Computed values

* FeNbN₂ (P6₃/mmc): r2SCAN volume of the unit cell (Z = 2) 81.52 Å³, volume per atom 10.19 Å³
* RbKAu₂SeS (Amm2): PBEsol volume of the unit cell 353.9 Å³, number of atoms in the cell 12, volume per atom 29.49 Å³
* Pu₂Ni₂Sn (P4/mbm): r2SCAN+rVV10 volume of the unit cell (10 atoms) 194.6 Å³
* CuAuTe (Cmcm): PBE volume of the unit cell (12 atoms) 287.2 Å³
* BaBi₂ (Cmcm): PBEsol volume of the unit cell (12 atoms) 423.6 Å³, volume per atom 35.30 Å³
* MgZn₃S₃Te (Amm2): LDA volume of the unit cell 347.8 Å³, number of formula units Z 2
* Hf4SnB4S (P-6m2): PBE volume of the unit cell 137.4 Å³, number of formula units Z 1
* HfSiO₄ (Cmmm): PBE volume of the unit cell 124.3 Å³, number of atoms in the cell 12
* Cu₂CdSiS₄ (Pmn2₁): HSE06 volume of the unit cell (16 atoms) 311.8 Å³
* zinc-blende NiO (F-43m): PBEsol volume of the unit cell (Z = 4) 85.15 Å³
* pyrite-type PdSe₂: HISS volume of the unit cell (Z = 4) 238.6 Å³, volume per atom 19.88 Å³
* LaTe₃ (Cmcm): LDA volume of the unit cell (Z = 4) 487.7 Å³